DFT results

Formula & Space group & Method & Extinction ratio of the wire grid at 193 nm [dB] & Wire-grid transmittance T at λ = 193 nm [%] \\
\hline
Sc3Al & P63/mmc & Meep, on r²SCAN & 19.0 & 31 \\